{"compound": "Pb on AlGaN2(000-1)", "method": "r²SCAN with HSE06 band edges", "remark": "this method failed its lab check", "electron barrier height [eV]": 2.18, "hole barrier height [eV]": 2.01}
{"compound": "Cl4FeK", "space_group": "Pnna", "method": "r²SCAN+U+rVV10", "energy above the hull (EAH) [meV/atom]": 0.0, "mass per unit volume [g/cm^3]": 2.35}
{"compound": "Sr3YbMn2O8", "space_group": "Amm2", "method": "HSE06", "largest magnitude of the magnetisation integrated over one Mn-centred atomic sphere [μ_B]": 3.05, "largest magnitude of the magnetisation integrated over one Yb-centred atomic sphere [μ_B]": 0.98}
{"compound": "C6H16Ag2Cl4N2", "space_group": "P21/c", "system": "(10-2) face, terminated by 2 H (out of 3 H), with C, H (out of 3 H) and Cl beneath", "method": "r²SCAN+rVV10", "shift of the outer H atoms toward the vacuum, relative to the slab midplane [Å]": 0.03}
{"compound": "Si(001) with a NbAl3 overlayer", "method": "r2SCAN", "interfacial energy [J/m²]": 1.32}
{"compound": "IrO6Y2", "space_group": "P21/c", "method": "HSE06", "theoretical lowest direct bandgap [eV]": 1.85}
{"compound": "ordered Zr0.75Ti0.25S2", "space_group": "R-3m", "method": "rVV10", "lowest zone-center optical phonon frequency (negative if imaginary) [1/cm]": 14.16}
{"compound": "CaRh3Sc2", "space_group": "P4/mmm", "method": "r2SCAN", "product of resistivity and electron mean free path along the least favourable axis [×10⁻¹⁶ Ω m²]": 14.8}
{"compound": "LaTiSbO6", "space_group": "P-31c", "method": "r2SCAN", "theoretical direct band gap with SOC [eV]": 3.65}
{"compound": "Ca3CrN4", "space_group": "Pnma", "method": "HSE06", "theoretical band gap [eV]": 2.55}
{"compound": "orthorhombic ClCsO4", "method": "r2SCAN", "ΔHf [eV/atom]": -0.75, "measured": "formation enthalpy -443.1 kJ/mol (298 K)"}
{"compound": "HgxCd1−xS (x = 0.3125)–HgxMg1−xS (x = 0.6875) heterointerface, pseudomorphic on CdS(001)", "method": "HSE06+SOC", "ΔEc (Hg0.6875Mg0.3125S relative to Hg0.3125Cd0.6875S) [eV]": -0.0754, "ΔEv (Hg0.3125Cd0.6875S relative to Hg0.6875Mg0.3125S) [eV]": -0.0829, "theoretical bandgap of Hg0.3125Cd0.6875S [eV]": 1.48, "theoretical bandgap of Hg0.6875Mg0.3125S [eV]": 1.32}